Calculated properties

Within r²SCAN and r²SCAN+rVV10, tetragonal Ga2SnTe (#122) is found to have an electronic permittivity of 16.2, an ionic permittivity of 2.47, a refractive index of 4.03, a birefringence of 0.094, a reflectance below the gap of 0.363 and an electronic polarisability of 23.5 Å³ per formula unit.

Hg2GeSe4 (I-4) was studied in hybrid DFT (HSE06), where its electronic permittivity equals 8.50, its refractive index equals 2.92, its birefringence equals 0.090, its reflectance below the gap equals 0.239 and its electronic polarisability equals 31.5 Å³ per formula unit.

SrCu2F6 (C2/m) was studied in hybrid DFT (HSE06), where its electronic permittivity equals 2.17, its refractive index equals 1.47, its birefringence equals 0.067, its reflectance below the gap equals 0.036 and its electronic polarisability equals 8.60 Å³ per formula unit.

tetragonal FeVSbO6 (#102) was studied in hybrid DFT (HSE06), where its electronic permittivity equals 5.46, its refractive index equals 2.34, its birefringence equals 0.119, its reflectance below the gap equals 0.160 and its electronic polarisability equals 13.7 Å³ per formula unit.

Within hybrid DFT (HSE06), In2Se2S (I41md) is found to have an electronic permittivity of 4.78, a refractive index of 2.19, a birefringence of 0.037, a reflectance below the gap of 0.138 and an electronic polarisability of 21.9 Å³ per formula unit.

Ca2V3O8 (P63) was studied in hybrid DFT (HSE06), where its electronic permittivity equals 4.26, its refractive index equals 2.06, its birefringence equals 0.365, its reflectance below the gap equals 0.121 and its electronic polarisability equals 20.1 Å³ per formula unit.

Within r²SCAN and r²SCAN+rVV10, tetragonal CsAgO (#139) is found to have an electronic permittivity of 3.77, an ionic permittivity of 3.03, a refractive index of 1.94, a birefringence of 0.190, a reflectance below the gap of 0.102 and an electronic polarisability of 9.01 Å³ per formula unit.